Computed values

According to PET-MAD-S 1.6 (machine-learned potential), Ag9Pt (Pmmm) has a cell volume of 171.8 Å³ and a number of atoms in the cell of 10.

According to r²SCAN+rVV10, AlGaGe₂TeSe (R3m) has a volume of the unit cell (hexagonal axes) of 466.9 Å³ and a number of atoms in the cell of 18.

At the r²SCAN level, Li2SrNbF8 (I-4) shows a unit cell volume of 287.5 Å³ and a number of formula units Z of 2.

At the GAM level, PtSr₄ (P2/m) shows a cell volume (Z = 1) of 232.1 Å³.

At the r²SCAN level, W17InAs2 (I4mm) shows a unit-cell volume of 678.0 Å³ and a number of atoms in the cell of 40.

According to r²SCAN, NiCeP (P6₃/mmc) has a unit cell volume of 215.6 Å³ and a number of formula units Z of 4.

According to PET-OMat-S (machine-learned potential), Y5InN6 (P2/m) has a cell volume V of 173.8 Å³, a number of atoms in the cell of 12 and a volume per atom of 14.48 Å³.

At the DFT-LDA level, ScInN2 (Pna21) shows a cell volume V of 230.7 Å³ and a number of formula units Z of 4.

According to r²SCAN, sodium hexatitanate (Na₂Ti₆O₁₃) (C2/m) has a unit-cell volume (Z = 2) of 514.5 Å³.

At the PET-OMAD-S (machine-learned potential) level, ZrSi₃C₂Ge₂ (P3m1) shows a unit cell volume (Z = 1) of 117.7 Å³.

At the GGA-PBEsol level, AgNb (P4/mmm) shows a cell volume V (Z = 1) of 33.62 Å³.

At the r²SCAN level, Mo₂TiTa (Fm-3m) shows a volume of the conventional unit cell (16 atoms) of 259.1 Å³.